First-principles data

When VSe2 (space group R3m) is calculated with r2SCAN+D3(BJ), the unit cell volume (hexagonal axes, Z = 3) is 182.6 Å³.
When Ge1 Pd1 Pt1 Si1 (space group No. 31) is calculated with MACE-MPA-0 (machine-learned potential), the unit cell volume is 126.3 Å³ and the number of formula units Z is 2.
When Eu6 Ir2 N6 O1 (space group No. 148) is calculated with PBE+U, the unit cell volume (hexagonal axes, 45 atoms) is 798.8 Å³ and the volume per atom is 17.75 Å³.
When O8 Si2 Sn1 Zr1 (space group No. 6) is calculated with PBEsol, the unit cell volume is 121.4 Å³, the number of formula units Z is 1 and the volume per atom is 10.11 Å³.
We ran SOGGA on TaWNb2C4 (space group P3m1) and found that its unit cell volume is 87.78 Å³ and its number of atoms in the cell is 8.
When lutetium monotelluride (LuTe) (space group No. 187) is calculated with r2SCAN, the unit cell volume (Z = 1) is 55.27 Å³.
We ran LAK on kesterite copper zinc germanium selenide and found that its unit cell volume is 367.5 Å³ and its number of atoms in the cell is 16.
We ran PBE on magnetite (Fe3O4) (space group Fd-3m) (remark: not the ground state) and found that its unit cell volume (Z = 8) is 617.9 Å³ and its volume per atom is 11.03 Å³.
When Pt1 Ti2 Zn1 (space group No. 123) is calculated with PBE, the unit cell volume is 63.04 Å³ and the number of atoms in the cell is 4.
When corundum-type titanium(III) oxide (space group No. 167) is calculated with r2SCAN, the unit cell volume (hexagonal axes) is 309.3 Å³ and the number of atoms in the cell is 30.
When germanium diselenide (GeSe2) (space group No. 164) is calculated with vdW-DF3-opt2, the unit cell volume (Z = 1) is 68.04 Å³.
When sodium stannate (Na2SnO3) (space group No. 15) is calculated with r2SCAN, the unit cell volume is 576.5 Å³ and the number of formula units Z is 8.